Mn$_{3}$Fe$_{9}$O$_{16}$ (space group P2$_{1}$/m, #11) | r2SCAN+U | bulk modulus 174 GPa
LaNiPdAs2 (space group P4/nmm) | r2SCAN | bulk modulus 121 GPa
Ca2GaAl (space group Cmcm) | r2SCAN | bulk modulus 45 GPa
Ba$_{2}$ZnGa$_{7}$ (space group P$\bar{4}$m2, #115) | r2SCAN | bulk modulus 54 GPa
NbIr$_{3}$Ga$_{2}$ (space group P4/mmm, #123), at a pressure of 5 GPa | SevenNet-l3i5 (machine-learned potential) | bulk modulus 251 GPa
C$_{26}$H$_{24}$N$_{2}$O$_{4}$ (space group P$\bar{1}$, #2) | r2SCAN+rVV10 | bulk modulus 13 GPa
K$_{2}$BiNbO$_{6}$ (space group R$\bar{3}$, #148) | r2SCAN | bulk modulus 71 GPa
Sc$_{3}$HfNi$_{4}$ (space group I4/mmm, #139) | r2SCAN | bulk modulus 126 GPa
Hf4C3O (space group Cmmm) | r2SCAN | bulk modulus 242 GPa
NiV$_{2}$(PO$_{4}$)$_{3}$ (space group P$\bar{1}$, #2) | r2SCAN+U | bulk modulus 150 GPa
MoGeAs (space group C2/m, #12) | r2SCAN | bulk modulus 146 GPa
MgSb$_{2}$Te$_{4}$ (space group R$\bar{3}$m, #166) | r2SCAN+rVV10 | bulk modulus 33 GPa